First-principles data

- Hf3Ta5V16 (No. 215): r²SCAN volume of the unit cell (Z = 1) 368.9 Å³
- Co3Ge3MnTiW (No. 31): r²SCAN volume of the unit cell (18 atoms) 259.6 Å³, volume per atom 14.42 Å³
- C4NbTa2V (No. 47): SG4 volume of the unit cell 83.85 Å³, number of formula units Z 1
- GeMoSi (No. 129): r²SCAN volume of the unit cell 85.24 Å³, number of atoms in the cell 6, volume per atom 14.21 Å³
- VInF3 (Pm-3m): PBEsol+U volume of the unit cell 72.68 Å³, number of atoms in the cell 5
- Au2GdMg (No. 225): GGA-PBE volume of the unit cell 343.5 Å³, number of formula units Z 4
- Pb2SeSn2Te3 (No. 160): rev-vdW-DF2 volume of the unit cell (hexagonal axes) 801.4 Å³, number of atoms in the cell 24, volume per atom 33.39 Å³
- Ag7Cu3 (C2/m): GGA-PBEsol volume of the unit cell 301.8 Å³, number of formula units Z 2
- NaS3Sb (No. 36): rVV10 volume of the unit cell 476.7 Å³, number of formula units Z 4, volume per atom 23.84 Å³
- YRh3P (I4mm): HSEsol+SOC volume of the unit cell 158.1 Å³, number of formula units Z 2
- Te2TiZr5 (No. 5): r²SCAN volume of the unit cell 712.6 Å³, number of atoms in the cell 32, volume per atom 22.27 Å³
- GeTa2 (No. 139): PET-MAD-S 1.6 (machine-learned potential) volume of the unit cell (Z = 2) 102.9 Å³
- Al2Cr7 (No. 164): r²SCAN volume of the unit cell 107.5 Å³, number of formula units Z 1
- Al4As3In2Sb3 (No. 8): GGA-PBEsol volume of the unit cell 661.2 Å³, number of atoms in the cell 24
- Ca3SSi (No. 74): GGA-PBEsol volume of the unit cell (20 atoms) 548.3 Å³
- CuInO6Sn2 (No. 146): r²SCAN volume of the unit cell (hexagonal axes) 372.7 Å³, number of formula units Z 3
- Na2AgCl3 (I4/mmm): r²SCAN+rVV10 volume of the unit cell 255.0 Å³, number of formula units Z 2, volume per atom 21.25 Å³
- Sr2PbV2O8 (R3m): r²SCAN volume of the unit cell (hexagonal axes) 554.6 Å³, number of atoms in the cell 39, volume per atom 14.22 Å³
- YbCN3H3 (No. 176): r²SCAN volume of the unit cell (Z = 2) 161.3 Å³, volume per atom 10.08 Å³
- InLa3O6 (No. 36): r²SCAN volume of the unit cell (Z = 4) 658.0 Å³
- GeSi3O8 (C2): rigid-ion Morse (force field) volume of the unit cell 347.6 Å³, number of atoms in the cell 24
- La2O2Te (No. 139): revTPSS volume of the unit cell 221.7 Å³, number of atoms in the cell 10
- O3SrZn2 (No. 71): vdW-DF-cx volume of the unit cell 148.6 Å³, number of atoms in the cell 12, volume per atom 12.39 Å³
- Cd2P2Ra (No. 139): r²SCAN volume of the unit cell 258.4 Å³, number of atoms in the cell 10
- D03 Mg3Tb: r²SCAN volume of the unit cell (Z = 4) 389.8 Å³, volume per atom 24.36 Å³
- Ag7W (No. 139): GGA-PBEsol volume of the unit cell 263.7 Å³, number of atoms in the cell 16
- MnPbSc (No. 129): SevenNet-l3i5 (machine-learned potential) volume of the unit cell (6 atoms) 121.1 Å³, volume per atom 20.18 Å³
- FSY (No. 129): r²SCAN volume of the unit cell 115.6 Å³, number of formula units Z 2
- At3InTl2 (No. 71): r²SCAN+rVV10 volume of the unit cell 521.3 Å³, number of atoms in the cell 12
- InCrCl6 (C2): r²SCAN+U+rVV10 volume of the unit cell 389.4 Å³, number of formula units Z 2
- S7SeSn8 (No. 10): vdW-DF-cx volume of the unit cell 397.9 Å³, number of formula units Z 1
- CuMg5Y (No. 123): HSE volume of the unit cell (7 atoms) 162.0 Å³, volume per atom 23.14 Å³